First-principles data

DFT (r2SCAN) gives vacancy-ordered double perovskite cesium tellurium bromide (space group Fm-3m, #225) (-0.75% [001] uniaxial strain) an energy difference ΔE with respect to the unstrained lattice of 0.111 meV atom⁻¹ and a σ_uniaxial (tensile > 0) of -0.097 GPa.
DFT (PBEsol) gives Ag2BaMgO8V2 (space group P-3, #147) (+0.8% [0001] uniaxial strain) an energy difference ΔE with respect to the unstrained lattice of 0.152 meV atom⁻¹ and a σ_uniaxial (tensile > 0) of 0.668 GPa.
PET-OMat-S (machine-learned potential) gives FeNi2Te4 (space group C2/m, #12) (biaxially strained by -1% in the (100) plane) an energy difference ΔE with respect to the unstrained lattice of 1.622 meV atom⁻¹ and a mean in-plane stress σ∥ (positive = tensile) of -1.309 GPa.
PET-OMat-S (machine-learned potential) gives Al2InN5Sc2 (space group C2/m, #12) (biaxially strained by -1% in the (001) plane) an energy difference ΔE with respect to the unstrained lattice of 2.666 meV atom⁻¹ and a mean in-plane stress σ∥ (positive = tensile) of -4.100 GPa.
SG4 predicts that NiAs-type BaO (space group P63/mmc) (+2.4% uniaxial strain along [1-100]) has an energy difference ΔE with respect to the unstrained lattice of 2.411 meV atom⁻¹ and a σ_uniaxial (tensile > 0) of 1.741 GPa.
DFT (PBEsol) predicts that NiO4V (space group Imma, #74) (biaxially strained by +2.4% in the (001) plane) (remark: doubtful) has an energy difference ΔE with respect to the unstrained lattice of 16.09 meV atom⁻¹ and a mean in-plane stress σ∥ (positive = tensile) of 11.45 GPa.
DFT-LDA predicts that MgNbVO2F8 (space group Cm) (+3.6% uniaxial strain along [100]) has an energy difference ΔE with respect to the unstrained lattice of 2.073 meV atom⁻¹ and a σ_uniaxial (tensile > 0) of 1.366 GPa.
r2SCAN+D3(BJ) gives F8MgO2V2 (space group C2/m, #12) (biaxially strained by +1% in the (001) plane) an energy difference ΔE with respect to the unstrained lattice of 0.374 meV atom⁻¹ and a mean in-plane stress σ∥ (positive = tensile) of 0.811 GPa.
DFT (r2SCAN) gives Cd5Se3Te2 (space group Imm2) (+0.8% biaxial strain in the (010) plane) an energy difference ΔE with respect to the unstrained lattice of 0.913 meV atom⁻¹ and a mean in-plane stress σ∥ (positive = tensile) of 0.580 GPa.
CHGNet 0.3.0 (machine-learned potential) gives AlCaPt2Sn (space group P4/nmm, #129) (uniaxial ε_[110] = +2%, ε⊥ = 0) an energy difference ΔE with respect to the unstrained lattice of 1.906 meV atom⁻¹ and a σ_uniaxial (tensile > 0) of 1.434 GPa.
DFT (PBEsol) predicts that Al4CdP4Te (space group R3m, #160) (-1% [11-20] uniaxial strain) has an energy difference ΔE with respect to the unstrained lattice of 0.720 meV atom⁻¹ and a σ_uniaxial (tensile > 0) of -1.026 GPa.
DFT-LDA gives CdSbO2F (space group P21/m) (+1% biaxial strain in the (100) plane) an energy difference ΔE with respect to the unstrained lattice of 1.325 meV atom⁻¹ and a mean in-plane stress σ∥ (positive = tensile) of 1.391 GPa.
PET-OMat-S (machine-learned potential) predicts that Pb7SSe5Te (space group R3m, #160) (uniaxial ε_[0001] = +3%, ε⊥ = 0) has an energy difference ΔE with respect to the unstrained lattice of 3.866 meV atom⁻¹ and a σ_uniaxial (tensile > 0) of 1.142 GPa.
MACE-MPA-0 (machine-learned potential) gives PtNiCuAl3 (space group P3m1) (+2.4% uniaxial strain along [1-100], other dimensions held) an energy difference ΔE with respect to the unstrained lattice of 5.213 meV atom⁻¹ and a σ_uniaxial (tensile > 0) of 5.022 GPa.
DFT-LDA predicts that Cu2SiS3 (space group Cmc21) (+2% uniaxial strain along [100]) has an energy difference ΔE with respect to the unstrained lattice of 2.484 meV atom⁻¹ and a σ_uniaxial (tensile > 0) of 2.380 GPa.
rigid-ion Morse (force field) predicts that akimotoite (magnesium metasilicate) (ε_biax = +3% in the (11-20) plane, all other strains zero) has an energy difference ΔE with respect to the unstrained lattice of 19.56 meV atom⁻¹ and a mean in-plane stress σ∥ (positive = tensile) of 10.01 GPa.
PET-OMat-S (machine-learned potential) gives B2FeW (space group Pnma, #62) (+1% [001] uniaxial strain) an energy difference ΔE with respect to the unstrained lattice of 1.187 meV atom⁻¹ and a σ_uniaxial (tensile > 0) of 2.549 GPa.
PET-OMat-S (machine-learned potential) predicts that Ge3Pd2Pt4 (space group Amm2, #38) (-1% [010] uniaxial strain) has an energy difference ΔE with respect to the unstrained lattice of 0.381 meV atom⁻¹ and a σ_uniaxial (tensile > 0) of -0.801 GPa.
PET-OMAD-S+D3(BJ) (machine-learned potential) gives InSbSSe2 (space group P3m1) (+4.5% shear strain between [11-20] and [1-100]) an energy difference ΔE with respect to the unstrained lattice of 4.308 meV atom⁻¹ and a shear stress of 1.257 GPa.
r2SCAN+SOC predicts that M'-type yttrium tantalate (ε_biax = -1.5% in the (010) plane, all other strains zero) has an energy difference ΔE with respect to the unstrained lattice of 8.042 meV atom⁻¹ and a mean in-plane stress σ∥ (positive = tensile) of -7.239 GPa.
r2SCAN+D3(BJ)+SOC predicts that LiNaRaSe4Sn (space group I-4, #82) (uniaxial ε_[001] = +3.6%, ε⊥ = 0) has an energy difference ΔE with respect to the unstrained lattice of 4.513 meV atom⁻¹ and a σ_uniaxial (tensile > 0) of 1.333 GPa.
DFT (PBEsol) gives hexagonal cadmium selenide (biaxially strained by -1% in the (11-20) plane) an energy difference ΔE with respect to the unstrained lattice of 1.286 meV atom⁻¹ and a mean in-plane stress σ∥ (positive = tensile) of -0.660 GPa.
CHGNet 0.3.0 (machine-learned potential) predicts that T′-lanthanum cuprate (biaxially strained by -0.75% in the (100) plane) has an energy difference ΔE with respect to the unstrained lattice of 0.716 meV atom⁻¹ and a mean in-plane stress σ∥ (positive = tensile) of -1.065 GPa.
DFT (PBEsol) predicts that Fe5Si7 (space group I4mm) (-3% biaxial strain in the (001) plane) (remark: doubtful) has an energy difference ΔE with respect to the unstrained lattice of 21.82 meV atom⁻¹.
MACE-MPA-0 (machine-learned potential) gives Fe2GePY (space group I4mm, #107) (-1.2% [110] uniaxial strain) an energy difference ΔE with respect to the unstrained lattice of 1.146 meV atom⁻¹ and a σ_uniaxial (tensile > 0) of -2.080 GPa.
PET-MAD-S 1.6 (machine-learned potential) gives AgHg2InSe4 (space group I-42m) (-2% biaxial strain in the (001) plane) an energy difference ΔE with respect to the unstrained lattice of 2.338 meV atom⁻¹ and a mean in-plane stress σ∥ (positive = tensile) of -0.653 GPa.
OFR2 gives wurtzite InN (space group P63mc) (+4.5% shear strain between [1-100] and [0001]) an energy difference ΔE with respect to the unstrained lattice of 4.566 meV atom⁻¹ and a shear stress of 2.105 GPa.
DFT (PBEsol) gives BiCl6CsCu2 (space group R-3, #148) (-1% [0001] uniaxial strain) an energy difference ΔE with respect to the unstrained lattice of 0.072 meV atom⁻¹ and a σ_uniaxial (tensile > 0) of -0.064 GPa.
PET-OMat-S (machine-learned potential) gives Fe5Ga (space group C2/m, #12) (+2.4% [010] uniaxial strain) an energy difference ΔE with respect to the unstrained lattice of 3.923 meV atom⁻¹ and a σ_uniaxial (tensile > 0) of 4.426 GPa.
DFT (PBEsol) gives Co6RhRu (space group Pmm2, #25) (biaxially strained by +2% in the (001) plane) (remark: doubtful) an energy difference ΔE with respect to the unstrained lattice of 11.97 meV atom⁻¹.
r2SCAN+D3(BJ) gives AlGa2InSe3Te (space group Cm, #8) (biaxially strained by +0.8% in the (100) plane) an energy difference ΔE with respect to the unstrained lattice of 1.075 meV atom⁻¹ and a mean in-plane stress σ∥ (positive = tensile) of 0.771 GPa.
DFT (PBEsol) predicts that Sc6IrCo5 (space group Cmmm) (+4.5% uniaxial strain along [001], other dimensions held) (remark: doubtful) has an energy difference ΔE with respect to the unstrained lattice of 16.63 meV atom⁻¹.